Calculated properties

According to HSE06, hexagonal strontium nickelate has a calculated band gap of 3.03 eV.
At the r2SCAN level, Pd4PtSb2 (P4/mmm) shows a resistivity × MFP, worst axis of 13.0 ×10⁻¹⁶ Ω m².
At the r2SCAN level, CuSb$_{3}$(PO$_{4}$)$_{6}$ (R3) shows a magnetic moment of 0.06 μ_B/atom.
According to r2SCAN, the (001) surface of CaTi5O11 (P21/c) has an E$_{surf}$ of 1.00 J/m^2.
At the r2SCAN level, V$_{5}$NiPt$_{4}$ (P4/mmm) shows a magnetic moment of 0.04 μ_B/atom.
According to r2SCAN, KAsP$_{2}$O$_{8}$ (P-3) has a hole effective mass m$_{h}$* in the (001) plane of 4.1 m_e and a hole eff. mass (c direction) of 2.4 m_e.
According to PBEsol+U, Y$_{3}$BiRu$_{4}$O$_{14}$ (R-3m) has a largest ω$_{LO}$ among the polar modes of 679 cm^-1.
According to r2SCAN, Sc$_{5}$TaC$_{4}$ (C2/m) has an elastic stiffness constant C$_{46}$ of -4.4 GPa.